First-principles data

Q: What does r²SCAN give for LuInIr2S6 [R3, no. 146]?
A: The total magnetic moment per formula unit is 0.00 μB.

Task: estimate the GGA-PBEsol result for USbBi [P4/nmm, no. 129] (remark: other calculations of this phase find no net moment).
Answer: magnetic moment 1.97 μB/formula unit

Task: estimate the GGA-PBEsol result for Pt5Ni4 [C2/m, no. 12].
Answer: magnetic moment 3.99 μB/formula unit

Q: What does PBE+U give for SrCoSi2O6 [C2/c] (remark: other calculations of this phase find no net moment)?
A: The net moment is 3.0 μB/formula unit.

Task: estimate the r2SCAN+rVV10 result for monoclinic GaAlO3 [C2/m, no. 12].
Answer: total spin moment per formula unit 0.00 μB

Task: estimate the r2SCAN+rVV10 result for CsIn3Ga2Te8 [C2/m, no. 12].
Answer: magnetic moment 0.00 μB per formula unit

Q: What does r²SCAN give for CdMnFeO4 [Pnma, no. 62]?
A: The total spin moment per formula unit is 0.00 μB.

Q: What does rSCAN give for Mn2NiAg [P4/mmm, no. 123] (remark: another spin order may be lower)?
A: The net moment per formula unit is 8.99 μB.

Q: What does GGA-PBE give for SbAs [Fm-3m]?
A: The magnetic moment per formula unit is 0.00 μB.

Task: estimate the r²SCAN result for SrNi2Ga2 [I4/mmm, no. 139].
Answer: magnetic moment 0.00 μB/formula unit

Q: What does r2SCAN+U give for BaY2CoO5 [Imm2, no. 44]?
A: The net magnetic moment per formula unit is 0.00 μB.

Q: What does revPBE give for A15 Nb3Sn?
A: The magnetic moment is 0.00 μB/formula unit.

Q: What does HLE16 give for BaFeTeO6 [P312]?
A: The net magnetic moment per formula unit is 4.00 μB.

Q: What does r2SCAN+rVV10 give for RuSe2O6 [Imm2, no. 44]?
A: The net magnetic moment per formula unit is 0.00 μB.

Task: estimate the r²SCAN result for Hf2Zr4Ti [C2/m].
Answer: magnetic moment 0.00 μB per formula unit

Q: What does HSE give for CuInSeS [Cc, no. 9]?
A: The total spin moment per formula unit is 0.00 μB.

Q: What does r²SCAN give for Mn2Co6Al7Pb [P4/nmm, no. 129]?
A: The net moment is 0.00 μB per formula unit.

Q: What does r²SCAN give for Zr2Cu [I4/mcm, no. 140]?
A: The net magnetic moment is 0.00 μB per formula unit.

Q: What does r²SCAN give for V2RhSbO6 [P1, no. 1]?
A: The magnetic moment is 0.00 μB per formula unit.

Q: What does PBE+U give for Sr3MnTaO7 [Aea2, no. 41] (remark: another spin order may be lower)?
A: The net moment per formula unit is 4.00 μB.

Task: estimate the r²SCAN result for Ho3InN [Pm-3m] (remark: 4f moments left out).
Answer: magnetic moment 0.00 μB/formula unit

Task: estimate the r2SCAN+rVV10 result for Sb4SeS5 [P1].
Answer: magnetic moment per formula unit 0.00 μB

Q: What does r2SCAN+rVV10 give for CoPt5 [P4/mmm, no. 123]?
A: The magnetic moment is 3.62 μB/formula unit.

Task: estimate the r²SCAN result for YNbCo [P4/mmm, no. 123].
Answer: net moment per formula unit 0.00 μB

Task: estimate the PBE0 result for Cs2NaCoF6 [R-3m] (remark: other calculations of this phase find no net moment).
Answer: net magnetic moment 2.0 μB/formula unit

Q: What does HSE give for Ga3AlN4 [P3m1, no. 156]?
A: The magnetic moment is 0.00 μB/formula unit.

Q: What does r²SCAN give for NbMo2Mn2C [P41212, no. 92]?
A: The magnetic moment per formula unit is 0.00 μB.

Q: What does OFR2 give for RuCoNi2 [Imm2, no. 44] (remark: another spin order may be lower)?
A: The total spin moment per formula unit is 3.56 μB.

Q: What does rVV10 give for TiV2S4Se2 [P-3m1, no. 164] (remark: another spin order may be lower)?
A: The total spin moment is 1.79 μB/formula unit.

Q: What does r²SCAN give for Co4NiIn5 [P4/mmm, no. 123]?
A: The net magnetic moment is 0.00 μB/formula unit.

Q: What does HSEsol give for CsTaSe3 [P63/mmc, no. 194]?
A: The magnetic moment is 0.00 μB/formula unit.

Q: What does r²SCAN give for V3Zn [Pm-3n]?
A: The magnetic moment is 0.00 μB per formula unit.